At the PBEsol + spin-orbit coupling level, tetragonal Hf₂RhAu₃ (space group P4mm) shows a superconducting transition temperature for μ* = 0.10 of 0.89 K and a superconducting transition temperature for μ* = 0.16 of 0.26 K.